DFT results

| Formula | Space group | Functional | Remark | Result |
|---|---|---|---|---|
| strontium copper cadmium oxide (Sr9Cu2Cd4O14) | C2/m | HSE06 hybrid DFT | - | total spin moment per formula unit 0.00 μB |
| Pd2SbSe3 | P2_1 | r2SCAN meta-GGA | - | magnetic moment per formula unit 0.00 μB |
| EuAg intermetallic | Pnma | LDA (VWN) | - | net magnetic moment per f.u. 7.14 μ_B |
| PtSiSb2 | C2/c | r2SCAN+rVV10 | - | magnetic moment 0.00 μB/formula unit |
| calcium iron copper arsenide (Ca2FeCuAs2) | P-6m2 | r2SCAN meta-GGA | - | magnetic moment 0.00 μB/formula unit |
| O30TeW9 | P2_1 | HSE06 hybrid DFT | - | magnetic moment 0.00 μB/formula unit |
| Lu4Se3Si | I4/mmm | r2SCAN meta-GGA | - | magnetic moment per formula unit 0.00 μB |
| ZrTaOs | Imma | r2SCAN meta-GGA | - | total magnetic moment 0.00 μB per formula unit |
| Sc4NiTe | Pnma | r2SCAN meta-GGA | - | net magnetic moment 0.00 μB per formula unit |
| MoO18Te5 | P2_1 | r2SCAN+rVV10 | - | net magnetic moment 0.00 μB/formula unit |
| V2Pd3Au3 | Fmmm | r2SCAN meta-GGA | another spin order may be lower | magnetic moment 5.29 μB per formula unit |
| Co2SSe | P2 | r2SCAN+rVV10 | - | total spin moment 0.00 μB/formula unit |
| CaO6Sb2 | P6_3/mcm | r2SCAN meta-GGA | - | total spin moment 0.00 μB/formula unit |
| B2 AuMn | Pm-3m | RPBE | - | magnetic moment 0.00 μB per formula unit |
| Pt5Cu2Ge | Pbam | r2SCAN meta-GGA | - | magnetic moment 0.00 μB per formula unit |
| Mn2SbTe2V | Cmcm | r2SCAN+rVV10 | - | total magnetic moment 0.00 μB/formula unit |
| NbO6SrTe | P-31c | r2SCAN meta-GGA | - | magnetic moment 0.00 μB/formula unit |
| indium aluminum oxide (InAlO3) | P6_3/mmc | HSE06 hybrid DFT | - | net magnetic moment per f.u. 0.00 μ_B |
| manganese hafnium sulfide (Mn2Hf3S8) | C2/m | DFT (PBEsol) | other calculations of this phase find no net moment | magnetic moment 9.80 μB/formula unit |
| aluminum chromium oxide (Al3CrO6) | R-3 | r2SCAN+U | - | total moment μ_tot 0.00 μB per formula unit |
| manganese iridium germanide (MnIrGe) | Pnma | DFT (PBE) | - | net moment 3.70 μB/formula unit |
| H2P2Sc2Zr | R-3m | r2SCAN meta-GGA | - | total moment μ_tot 0.00 μB per formula unit |
| MnAl3 intermetallic | P6_3/mmc | r2SCAN meta-GGA | - | magnetic moment per formula unit 2.55 μB |
| nickel iron selenide (NiFeSe2) | P-4m2 | r2SCAN-L | not the ground state | magnetic moment per formula unit 2.97 μB |
| BaSrBi6 intermetallic | Fm-3m | r2SCAN+rVV10 | - | total spin moment 0.00 μB/formula unit |
| yttrium vanadium silicide (YV2Si2) | I4/mmm | DFT (PBE) | - | total spin moment 0.00 μB per formula unit |
| stannite Cu2HgSiTe4 | - | DFT (PBEsol) | - | magnetic moment per formula unit 0.00 μB |
| CdCl2-type NiCl2 | R-3m | DFT (PBEsol) | in its own antiferromagnetic order | total spin moment 0.00 μB/formula unit |
| barium manganese bismuth antimonide (BaMn2BiSb) | Cmcm | r2SCAN meta-GGA | - | net magnetic moment 0.00 μB per formula unit |
| UOsAl intermetallic | Cmcm | r2SCAN meta-GGA | - | total magnetic moment 1.7 μB/formula unit |
| Cd2AsI | Pmc21 | HSE06+D3 | - | net moment per formula unit 0.00 μB |
| MoCr2Pb6 intermetallic | C222 | r2SCAN meta-GGA | not the ground state | total spin moment 8.98 μB/formula unit |